Sc5ZrZn4 (P4/mmm) was studied in r2SCAN, where its SC gap equals 0.17 meV, its relative variation of the superconducting energy gap Δ equals 100 %, its London length λL equals 71 nm, its ξ equals 260 nm, its electronic heat capacity coefficient renormalised by electron-phonon coupling equals 29 mJ/(K² mol of formula units) and its electronic density of states N(EF) for both spin directions equals 0.81 per eV per atom.
Within r2SCAN, ordered Rb1.5K0.5OsO4 (P-3m1) is found to have an E_above_hull of 60 meV per atom, a cohesive energy per atom of 4.51 eV atom⁻¹, a calculated density of 4.83 g/cm^3 and a DFT+SOC formation energy of -1.506 eV atom⁻¹.
A thin film exposing the (11-20) face of NiSnBi (about 8 Å thick (on the ordered crystal's own axes), with Pb for the outermost Sn) was studied in HSE06, where its theoretical band gap equals 0.00 eV.
AlB2-type VB2 (P6/mmm) was studied in r2SCAN, where its real part of the dielectric constant at a wavelength of 633 nm equals -7.5 and its imaginary part of the relative permittivity at 633 nm equals 15.
YAg3Se3 (P-31m) was studied in r2SCAN, where its Ag 4d orbital occupancy per atom equals 9.8, its band center ε_4d − E_VBM of occupied Ag states equals -3.66 eV, its Y 4d orbital occupancy per atom equals 1.8, its Se 4p orbital occupancy per atom equals 4.8 and its band center ε_4p − E_VBM of occupied Se states equals -2.68 eV.
Within PET-OMAD-S (machine-learned potential), PdPtAs4 (P21/c) is found to have a cell volume per atom of 17.9 A^3/atom.
HoHSe (P-6m2) was studied in r2SCAN (remark: 4f levels left out), where its E_above_hull equals 0.0 meV per atom and its calculated density equals 8.36 g/cm^3.
Within PBEsol, Ca3SeO6 (R-3) is found to have an elastic stiffness c13 of 63.74 GPa, an elastic stiffness c33 of 211.9 GPa, an elastic stiffness c44 of 49.73 GPa, a Poisson's ratio from the Hill-averaged bulk and shear moduli of 0.295, an aggregate compressional wave velocity VP of 6.971 km/s and an aggregate shear-wave velocity VS of 3.757 km/s.
The (10-18) facet of AgCdZnTe3 (P-3m1) was studied in r2SCAN+rVV10, where its work function equals 5.19 eV.
Within r2SCAN+D3(BJ)-ATM, C4O2Se4 (P21/c) is found to have a theoretical band gap of 2.64 eV.
Within RPA+ on HSE06's orbitals, interstitial Ni diffusion in Ga2O3 (β-phase, charge state +1, unpaired electrons: 1) (remark: this method missed its lab check) is found to have an energy barrier to migration along [0 1 0] of 0.08 eV.
Within optB88-vdW, B6P (R-3m) is found to have a longitudinal sound speed cl of 13.2 km/s, a speed of sound (shear) of 8.60 km/s and a Debye temperature (ΘD) of 1361 K. As measured, it has a Debye temperature of 1160 K (boron carbide type, from elastic constants, sound velocities).
Within r2SCAN, SrAu4In4 (P4_2/nmc) is found to have an absolute value of the nuclear quadrupole coupling constant of indium of 79.3 MHz and a highest In NQR frequency of 13.1 MHz.
Within r2SCAN, Na4KH5 (R-3m) is found to have a theoretical smallest direct gap of 4.098 eV.
C3H6KO7P (P2_12_12_1) was studied in r2SCAN+rVV10, where its electron DOS effective mass equals 14 m_e, its conduction band effective density of states Nc at room temperature equals 1.3e+21 per cm³, its energy distance from the lowest conduction band to the next equals 0.00 eV, its hole effective mass mp* equals 14 m_e, its density of states effective mass of holes equals 15 m_e and its valence-band effective DOS at room temperature equals 1.4e+21 per cm³.
The XPS O 1s signal of Bi4Ge3O12 (I-43d) (reference: IrO2, in space group 136) was studied in r2SCAN, where its binding energy EB (E_VBM = 0) equals 528.48 eV, its core-level shift (CLS) equals -1.52 eV, its initial-state contribution to the core-level shift equals -3.03 eV and its screening correction to the initial-state core-level shift equals 1.52 eV.